PBE0 gives Rb2MgHgF6 in Fm-3m a calculated least direct gap of 5.87 eV and a density of 5.31 g/cm³.